{"compound": "MnSb2S4", "space_group": "Pnma", "method": "r2SCAN and PBEsol+U", "clamped-ion dielectric permittivity ε(∞)": 11.2, "ε_ionic": 21.6, "refractive index": 3.35, "birefringence Δn": 0.707, "sub-gap reflectivity R": 0.292, "electronic contribution to the polarizability [Å³ per formula unit]": 29.9}
{"compound": "amorphous C72H28 at 2.498 g/cm³", "method": "r2SCAN+rVV10", "remark": "a learned potential made the glass", "E [GPa]": 380.381, "mean coordination number (MCN)": 3.511, "mean bond distance [Å]": 1.491, "energy of formation [eV per atom]": 0.328, "pressure (p) [GPa]": 15.869}